DFT results

At the GGA-PBEsol level, Zr3LaN4 (#65) (remark: without LO-TO splitting) shows an ω_max(Γ) of 590 1/cm. According to r²SCAN, TiCu3 (Pmmn) (remark: without LO-TO splitting) has an ω_max(Γ) of 276 1/cm. According to r2SCAN+D3(BJ)-ATM, MgSrO2 (#152) (on the lattice of BaMgO2) (remark: without LO-TO splitting) has an ω_max(Γ) of 579 1/cm. According to r2SCAN+U, CoNiCaF6 (#102) (remark: without LO-TO splitting) has an ω_max(Γ) of 506 1/cm. At the r²SCAN level, ZrAgCu4 (F-43m) (remark: without LO-TO splitting) shows an ω_max(Γ) of 323 1/cm. At the r²SCAN level, PbGeO4 (#30) (remark: without LO-TO splitting) shows an ω_max(Γ) of 723 1/cm. According to PET-OMat-S (machine-learned potential), La6InAgZn4 (I4/mmm) (+1.2% uniaxial strain along [001]) (remark: without LO-TO splitting) has an ω_max(Γ) of 126 1/cm. According to HSE, Zn2Ir2La (#139) (remark: without LO-TO splitting) has an ω_max(Γ) of 192 1/cm. According to r²SCAN, SrSeF6 (#166) (remark: has imaginary modes; without LO-TO splitting) has an ω_max(Γ) of 566 1/cm. According to r²SCAN, LiSiBO4 (#82) (remark: without LO-TO splitting) has an ω_max(Γ) of 1003 1/cm. According to r2SCAN+rVV10, BiCO3 (R-3m) (remark: without LO-TO splitting) has an ω_max(Γ) of 1480 1/cm. At the CHGNet 0.3.0 (machine-learned potential) level, V2DyO6 (#162) (remark: without LO-TO splitting) shows an ω_max(Γ) of 602 1/cm. At the GGA-PBEsol level, MgCu2SiS4 (Pmn21) (+1.5% biaxial strain in the (001) plane) (remark: without LO-TO splitting) shows an ω_max(Γ) of 501 1/cm. According to MACE-MPA-0 (machine-learned potential), Sn3Bi2P6 (#160) (remark: without LO-TO splitting) has an ω_max(Γ) of 245 1/cm. At the r2SCAN+U+rVV10 level, C4H6Mn2O6 (#14) (remark: without LO-TO splitting) shows an ω_max(Γ) of 3794 1/cm. At the r²SCAN level, SrMgAgSn2 (I-4m2) (+3% uniaxial strain along [001]) (remark: without LO-TO splitting) shows an ω_max(Γ) of 227 1/cm.